DFT results

When C1 Ta2 in Pbcn is calculated with DFT (r2SCAN), the phonon entropy S_ph(50 K) is 5.1 J/(mol K), the phonon entropy S_ph(100 K) is 22.2 J/(mol K), the phonon entropy S_ph(200 K) is 51.6 J/(mol K), the phonon entropy S_ph(298 K) is 73.5 J/(mol K), the phonon entropy S_ph(600 K) is 119.1 J/(mol K) and the phonon entropy S_ph(1000 K) is 155.7 J/(mol K). Experimentally, C1 Ta2 (hexagonal, P-3m1) has a standard entropy of 83.7 J/(mol K) (298 K).
When Mg in Im3̄m is calculated with DFT (r2SCAN), the phonon entropy S_ph(50 K) is 3.1 J/(mol K), the phonon entropy S_ph(100 K) is 10.3 J/(mol K), the phonon entropy S_ph(200 K) is 23.3 J/(mol K), the phonon entropy S_ph(298 K) is 32.3 J/(mol K), the phonon entropy S_ph(600 K) is 49.2 J/(mol K) and the phonon entropy S_ph(1000 K) is 61.8 J/(mol K). In experiments on Mg (P63/mmc), the standard entropy is 32.67 J/(mol K) (298.15 K).
When Al1 In1 S4 Zn1 in I4̄ is calculated with DFT (r2SCAN), the phonon entropy S_ph(50 K) is 21.7 J/(mol K), the phonon entropy S_ph(100 K) is 64.4 J/(mol K), the phonon entropy S_ph(200 K) is 140.7 J/(mol K), the phonon entropy S_ph(298 K) is 198.1 J/(mol K), the phonon entropy S_ph(600 K) is 312.2 J/(mol K) and the phonon entropy S_ph(1000 K) is 399.7 J/(mol K).
When InSeS in P21/c is calculated with r²SCAN+rVV10, the phonon entropy S_ph(50 K) is 16.8 J/(mol K), the phonon entropy S_ph(100 K) is 42.0 J/(mol K), the phonon entropy S_ph(200 K) is 81.9 J/(mol K), the phonon entropy S_ph(298 K) is 109.2 J/(mol K), the phonon entropy S_ph(600 K) is 159.6 J/(mol K) and the phonon entropy S_ph(1000 K) is 197.4 J/(mol K).